Computed values

compound; space group; theory; remark; magnetic moment per formula unit [μB]
IrMn2O4; Cmmm, no. 65; AM05; another spin order may be lower; 8.91